First-principles data

With r2SCAN, we obtain for ZrTa<sub>3</sub>B<sub>4</sub> (zirconium tantalum boride) (Pmm2) a reflectance (450 nm) of 44 %, a reflectance (550 nm) of 47 %, a reflectance (633 nm) of 53 % and a reflectance (650 nm) of 54 %. With r2SCAN+rVV10, we obtain for rocksalt LaP a reflectance (450 nm) of 30 %, a reflectance (550 nm) of 31 %, a reflectance (633 nm) of 33 % and a reflectance (650 nm) of 33 %.